Computed values

Be1 Mg1 S2 (space group I-42d), vacant Be site (Vac_Be), at the allowed chemical potentials that minimize its formation energy / r²SCAN with HSE06 band edges (remark: further charges may be stable) / energy of defect formation with the Fermi level at the gap centre: 1.67 eV